First-principles data

Within r²SCAN, a hydrogen atom occupying an oxygen site in non-crystalline Nb28.57O71.43 (mean over sites) (remark: the same calculation in HSE06 failed its lab check; a learned potential made the glass) is found to have an ε(+/0) − Ev of 3.16 eV, an acceptor ionization energy (0/-) of 3.01 eV and an ε(+/-) − Ev of 3.05 eV.

Within r²SCAN, O2Zr in C2/m, no. 12 is found to have an energy above hull (E_hull) of 91 meV per atom, an atomization energy per atom of 7.44 eV/atom and a ρ of 4.59 g cm⁻³. Experimentally, O2Zr (monoclinic, P21/c) has a cohesive energy of 7.562 eV per atom (0 K). Experimentally, O2Zr (phase not stated) has a density of 5.8 g/cm³ (engineering ceramic).

Within r²SCAN, Ca4SeSr2Te5 in C2/m, no. 12 is found to have a ΔHf of -2.0 eV/atom.

The (100) face of AgO6V2 in P-1, no. 2 (3.5 Å film) was studied in HSE06, where its valence band maximum below the vacuum level equals 7.4 eV.

La3NiPd2 in P21/m, no. 11 was studied in r²SCAN, where its intensity reflection coefficient at 450 nm equals 48 %, its intensity reflection coefficient at 550 nm equals 54 %, its intensity reflection coefficient at 633 nm equals 57 % and its intensity reflection coefficient at 650 nm equals 57 %.

Within r2SCAN+rVV10, SY2 in P-3m1, no. 164 is found to have a 400–700 nm absorption cross section per volume of a sphere in water in the small-particle limit of 31 μm²/μm³ and a 700–1350 nm absorption cross section per volume of a sphere in water in the small-particle limit of 6.8 μm²/μm³.

Cu3Ga2La3 in Cmcm, no. 63 was studied in r²SCAN, where its lightness (L*) equals 80, its CIELAB a* (+ red, − green) equals 0.00, its CIE 1976 b* coordinate equals 2 and its chroma in the CIE L*a*b* colour space equals 2.

orthorhombic CaO3Zr was studied in r²SCAN, where its magnetization M equals 0.0 μB/atom.

C2H7NS in Cc, no. 9 was studied in PET-OMat-S (machine-learned potential) (remark: doubtful: it includes the strain energy of another functional's geometry), where its ΔHf equals -0.3 eV/atom.

substitutional In on the Ga site at the NiAl(001)/GaAs(001) interface (0.78×10¹⁴ per cm²) was studied in r²SCAN (remark: an idealized interface; this method failed its lab check on Si and Ge), where its energy of segregation to the interface from within GaAs equals -0.09 eV and its n-type SBH modulation by the interfacial dopant, relative to the undoped contact equals 0.00 eV.

Within r2SCAN+rVV10, RbCrP2Se7 in C2 is found to have a ΔHf of -0.5 eV/atom.

Within r²SCAN, the (110) surface of PrRe4Si2 in Cmmm (ending in half a plane of Pr over Re) is found to have an azimuthally averaged tensile surface stress of 1.3 N/m.

AuCu2MnPd2 in Pmc21, no. 26 was studied in r²SCAN, where its number of electrons in occupied 5d states per Au atom equals 9.7 and its occupied Au 5d band center relative to the Fermi level equals -5.04 eV.

Within r2SCAN+U+rVV10 shifted to the HSE06 gap, As2NiO6Tl2 in P-1, no. 2 is found to have a refractive index extrapolated to infinite wavelength of 2.08, a high-frequency dielectric constant of 4.32, a n at 589 nm of 2.16, a long-wavelength Δn of 0.129, a birefringence at 589 nm of 0.178 and a reciprocal dispersive power of 18.

Within r²SCAN, a neutral lead-site vacancy in N2PbS2 in P212121, no. 19 (40-atom cell, from the pure elements) (remark: doubtful: it includes the strain energy of another functional's geometry) is found to have a formation enthalpy of 3.0 eV.

KBr(100) [Fm-3m] on a CaCd2Sb2(10-11) [P-3m1] substrate was studied in r2SCAN+rVV10, where its interfacial work of separation equals 0.334 J/m2, its shortest nearest-neighbor distance across the interface equals 3.02 Å and its interface dipole equals -1.26 eV.